Simulation summary

r2SCAN run on monoclinic ordered Sn0.5Ge0.5Pb2 (Cm, no. 8), pressure: 2 GPa finished: calculated band gap = 0.00 eV
HISS run on cubic potassium manganese chloride (Pm-3m, no. 221), -1% isotropic strain within the (111) plane finished: calculated band gap = 6.33 eV